DFT results

With r2SCANh, we obtain for Li2B4O7 (I41cd) a conventional cell volume of 927.7 Å³ and a number of formula units Z of 8. With HSE06+D3, we obtain for rhombohedral InCdSbSe (R3m) a conventional cell volume (hexagonal axes, 12 atoms) of 368.3 Å³. Calculations on BaZrS4 (C2/c) with SevenNet-l3i5 (machine-learned potential) yield a conventional cell volume of 748.1 Å³ and a number of atoms in the cell of 24. Calculations on trigonal Zn3Pd2 (P-3m1) with BEEF-vdW yield a conventional cell volume of 85.00 Å³, a number of formula units Z of 1 and a volume per atom of 17.00 Å³.